Calculated properties

1. Cu2HgSnSe2S2 in #42: r2SCAN volume 23 Å³ per atom
2. ordered Sn0.5Ge0.5O2 in #65, negative charge carriers (e⁻): r2SCAN + spin-orbit coupling Seebeck coefficient at 900 K (doping 1e+18 per cm³) -448 μV/K, Seebeck coefficient at 900 K (doping 1e+19 per cm³) -255 μV/K, Seebeck coefficient at 900 K (doping 1e+20 per cm³) -96 μV/K
3. Cs3Bi2Br9 in P-3m1, interstitial Br: r2SCAN+rVV10 with HSE06 band edges zero phonon line (electron capture at charge 0) 1.84 eV, relaxation energy (electron capture at charge 0) 1.33 eV, mean phonon energy (electron capture at charge 0) 19 meV, classical barrier to nonradiative capture (electron capture at charge 0) 0.05 eV
4. CoIn in Pm-3m: PBEsol elastic constant C12 133.3 GPa, elastic constant C44 92.63 GPa, largest spin moment on one atom 0.354 μB, Poisson's ratio (Hill average) 0.336, longitudinal speed of sound in a polycrystal 4.753 km/s, transverse speed of sound in a polycrystal 2.363 km/s
5. cesium magnesium chloride CsMgCl3 in #194, temp. 300 K: r2SCAN+rVV10 frequency below which heat is carried in 100 nm grains (50%) 113 cm-1, frequency below which heat is carried in 100 nm grains (90%) 262 cm-1
6. ScAl3(100)/YNiBi(100) junction: r2SCAN+rVV10 (remark: this method failed a lab check: work of separation) work of separation 2.39 J/m²
7. strontium zinc gallium germanide SrZnGaGe2 in #119: r2SCAN volume 21 Å³ per atom
8. CaNpTcO6 in P-31c: r2SCAN shifted to the HSE06 gap calculated onset above band gap 0.14 eV, onset of direct absorption at 10 per μm 2.59 eV, direct absorption at 589 nm 0.00 per μm, efficiency of an ideal solar cell 0.5 μm thick by direct absorption 12.8 %
9. Pb2SSe, sheet: PBEsol formation energy -0.4 eV per atom
10. Ca2FeTaO6 in P21/c, at 300 K: r2SCAN+U lattice thermal conductivity (a) 5.2 W/(m K), lattice thermal conductivity (b) 4.7 W/(m K), lattice thermal conductivity (c) 5.2 W/(m K)
11. yttrium tungsten nitride YWN3 in #11: r2SCAN highest phonon frequency 964 cm-1, highest longitudinal phonon frequency at gamma 964 cm-1, mean phonon frequency 393 cm-1, Debye temperature of the mean phonon frequency 754 K, widest phonon gap 0 cm-1, zero point energy 73.1 meV/atom
12. amorphous 68.8HfO2·23.7SiO2·7.5Al2O3: r2SCAN+rVV10 (remark: a learned potential made the glass) density 7.226 g/cm³, Young's modulus 133.759 GPa, mean coordination of the cations 5.568, mean bond length 1.991 Å, formation energy -3.470 eV/atom
13. bismuth molybdenum oxide Bi2MoO6 in #136: r2SCAN calculated least direct gap with spin-orbit coupling 1.14 eV
14. NiAgZn4 intermetallic in #12: r2SCAN wavelength (dip in reflectance) 570 nm, reflectance (dip in reflectance) 56 %
15. PbFCl-type NdOCl: r2SCAN electronic permittivity 4.07, ionic permittivity 9.56, refractive index 2.02, birefringence 0.062, reflectance below the gap 0.114, electronic polarisability 6.74 Å³ per formula unit
16. yttrium aluminum nitride YAl3N4 in #8: r2SCAN (remark: signs depend on the cell's orientation) Pockels coefficient (r62) 0.35 pm/V, Pockels coefficient (r21) 0.31 pm/V, Pockels coefficient (r13) -0.25 pm/V, Pockels coefficient (r51) -0.11 pm/V
17. radium strontium selenide Ra2SrSe3 in #164, K incorporated on the Ra sublattice (KRa): r2SCAN+rVV10 with HSE06 band edges (remark: further charges may be stable) transition level above valence band (0/-1) 0.48 eV, transition level below conduction band (0/-1) 2.47 eV
18. Mg2HfZr3In6 intermetallic in #107, at 3 GPa: PET-OMAD-S (machine-learned potential) (remark: without LO-TO splitting) highest zone-center phonon frequency 266 cm⁻¹
19. silver bismuth vanadium oxide AgBiVO5 in #15: r2SCAN sunlight absorbed by an opaque piece 76 %, daylight through a 10 nm film 85 %, width of hyperbolic range 1.05 eV, mean interband ε2 from 800 to 2500 nm 2.2
20. MgHfRh2 in P4/mmm: r2SCAN interband ε2 (3 eV) 9.2, interband ε2 (5 eV) 13
21. HfSeS in #156: HSE06 + spin-orbit coupling undoped Seebeck coefficient (900 K) 4 μV/K
22. Ba2FeO4 in P21/c: r2SCAN+U rms displacement at 298 K (O, a) 0.120 Å, rms displacement at 298 K (O, b) 0.114 Å, rms displacement at 298 K (O, c) 0.127 Å
23. InB2P2Sb in #156: r2SCAN density of states within about 0.2 eV of the Fermi level 0.091 states/eV per atom
24. hexagonal close-packed Al, ε_[0001] = +0.8%, uniaxial: PBEsol (remark: doubtful: the k-mesh, or the interpolation on it, may be too coarse) energy relative to the unstrained cell 0.598 meV/atom, uniaxial stress, positive in tension 1.472 GPa
25. Ba3InO in Pm-3m: r2SCAN+rVV10 states at the Fermi level 0.69 per eV per atom
26. barium calcium phosphide BaCa2P2 in #164: r2SCAN+rVV10 calculated band gap 1.8 eV
27. Pna21 CdP2(110) on Pca21 ZrO2(210): r2SCAN+rVV10 with HSE06 band edges valence offset (film less substrate) 3.11 eV, conduction offset (film less substrate) -0.269 eV
28. Sr2Ag2AsPO8 in #38, uniaxial strain ∥ [010]: +2%, transverse dimensions constant: HSE06+BSE binding energy of the lowest direct exciton 0.873 eV, refractive index at 589 nm with excitons 1.861
29. In2NAs in #26, neutral In monovacancy (VIn) (site 1 of 2), 32-atom supercell: optPBE-vdW density of states within about 0.4 eV of the Fermi level 0.309 states/eV per atom
30. manganese iron silicide Mn2FeSi in #216: PET-OMat-S (machine-learned potential) (remark: not the ground state) lowest optical phonon at the zone centre (negative if imaginary) 258.9 cm⁻¹
31. Ag2O3(010)/InP(110) junction: r2SCAN+rVV10 work of separation 4.30 J/m², shortest distance across 1.51 Å, interface dipole 0.78 eV
32. BeSeO3·H2O in #19: r2SCAN electronic permittivity 2.80, ionic permittivity 2.73, refractive index 1.67, birefringence 0.091, reflectance below the gap 0.063, electronic polarisability 7.35 Å³ per formula unit